Calculated properties

PBEsol predicts that CdSnNP [P3m1] has a conventional cell volume (4 atoms) of 79.38 Å³. r2SCAN predicts that the barium silver oxide Ba2AgO4 [Fmmm] has a conventional cell volume (Z = 4) of 452.1 Å³ and a volume per atom of 16.15 Å³. r2SCAN predicts that LAO [I4/mcm] has a conventional cell volume of 218.0 Å³, a number of atoms in the cell of 20 and a volume per atom of 10.90 Å³. PBEsol gives intermetallic LaZn2GaAl [Imm2] a conventional cell volume of 191.1 Å³ and a number of atoms in the cell of 10. EAM (force field) predicts that intermetallic PtAg3 [C2/m] has a conventional cell volume of 127.2 Å³ and a number of atoms in the cell of 8. PET-OMat-S (machine-learned potential) gives Ti2VC2N [I4mm] a conventional cell volume (12 atoms) of 115.4 Å³. r2SCAN gives the titanium tantalum nitride TiTa3N6 [P2_1/m] a conventional cell volume of 211.0 Å³, a number of formula units Z of 2 and a volume per atom of 10.55 Å³. r2SCAN predicts that the rubidium lithium zirconium selenide Rb2Li2ZrSe4 [C222] has a conventional cell volume (Z = 2) of 544.8 Å³. r²SCAN+rVV10 predicts that ZrCl [R-3m] has a conventional cell volume (hexagonal axes, 12 atoms) of 271.0 Å³. r2SCAN predicts that Cs2Ni(PO4)(OH) [P21/m] has a conventional cell volume (Z = 2) of 324.6 Å³. PBEsol gives intermetallic PdPb2 [I4/mcm] a conventional cell volume of 275.1 Å³, a number of formula units Z of 4 and a volume per atom of 22.93 Å³. r2SCAN gives paraelectric lithium tantalate a conventional cell volume (hexagonal axes) of 318.1 Å³ and a number of formula units Z of 6. PBEsol gives TiMo3CN3 [P3m1] a conventional cell volume of 78.65 Å³, a number of formula units Z of 1 and a volume per atom of 9.831 Å³. r2SCAN gives the sodium rhodium boride NaRh2B2 [Fddd] a conventional cell volume (80 atoms) of 1114 Å³ and a volume per atom of 13.93 Å³. SCAN+rVV10 predicts that ZrRuSe [F-43m] has a conventional cell volume of 222.1 Å³ and a number of formula units Z of 4. r2SCAN predicts that Ge2Sn2SeTe3 [C2/m] has a conventional cell volume (16 atoms) of 454.4 Å³.